First-principles data

crystal, space group, method, result
BiBr₆KPb, P3̄1c, r2SCAN+rVV10, "electrons per atom (filled shells, K 3p) 6.0; band centre from the valence band top (filled shells, K 3p) -12.09 eV; electrons per atom (filled shells, Pb 6s) 2.0; band centre from the valence band top (filled shells, Pb 6s) -6.08 eV; electrons per atom (filled shells, Pb 6p) 1.3; electrons per atom (filled shells, Bi 6s) 2.0"
Mn3Co, Cmcm, DFT-r2SCAN, field gradient Vzz (Co) -1.06 ×10²¹ V/m²; field gradient's asymmetry (Co) 0.54; quadrupole coupling size (Co) 10.8 MHz; highest NQR line (Co) 2.24 MHz
IrPdRh₄, P4/mmm, DFT-r2SCAN, field gradient Vzz (Pd) 2.05 ×10²¹ V/m²; field gradient's asymmetry (Pd) 0.00; quadrupole coupling size (Pd) 32.7 MHz; highest NQR line (Pd) 9.81 MHz
La2MgS3, P-3m1, DFT-r2SCAN, elastic constant (C11) 120 GPa; elastic constant (C12) 48.7 GPa; elastic constant (C13) 59.5 GPa; elastic constant (C33) 125 GPa; elastic constant (C44) 51.5 GPa; elastic constant (C14) 8.1 GPa
Ho4GaSbS9, Aea2, DFT-r2SCAN, mean electron effective mass 3.10 m_e
CoIn₂La₆Rh, P1̄, DFT-r2SCAN, "electrons per atom (filled shells, La 5d) 2.1; band centre from the Fermi level (filled shells, La 5d) -1.73 eV; electrons per atom (filled shells, La 4f) 0.2; band centre from the Fermi level (filled shells, La 4f) -1.55 eV; electrons per atom (filled shells, Co 3d) 7.9; band centre from the Fermi level (filled shells, Co 3d) -2.16 eV"
CClGeO₂, C2/m, DFT-PBEsol, lowest optical phonon at the zone centre (negative if imaginary) 44.97 cm⁻¹; mean electronic relative permittivity 3.565; long-wavelength refractive index (mean over directions) 1.888
Fe₆Pd, P4/nmm, DFT-r2SCAN, formation energy -0.03 eV/atom